DFT results

Q: What does r2SCAN+rVV10 give for orthorhombic NbCuF₈ (Cmmm, #65)?
A: The total magnetic moment per formula unit is 2.0 μB.

Q: What does DFT-r2SCAN give for rhombohedral Pb₂Mg₃Na₂ (R3̄m, #166)?
A: The magnetic moment per formula unit is 0.00 μB.

Q: What does DFT-r2SCAN give for hexagonal Li₆TiY₂ (P6/mmm, #191) (remark: another spin order may be lower)?
A: The net moment per formula unit is 1.62 μB.

Task: estimate the DFT-PBE result for cubic ZnTlF₃ (Pm3̄m, #221).
Answer: magnetic moment 0.00 μB/formula unit